Calculations on AgSn in P63/mmc with LAK yield a cell volume of 103.6 Å³, a number of formula units Z of 2 and a volume per atom of 25.89 Å³.
With mBEEF, we obtain for Al₂Ta₂Ti in P4/mbm a cell volume (Z = 2) of 164.3 Å³.